At the hybrid DFT (HSE06) level, the indium gallium nitride InGaN2 (I-42d) shows an assured hole density-of-states effective mass (HSE06) of 1.46 m₀.